When SSeZr (P3m1, No. 156) is calculated with r2SCAN+rVV10, the E above hull is 0.0 meV/atom, the atomization energy per atom is 5.60 eV per atom and the calculated density is 4.62 g cm⁻³.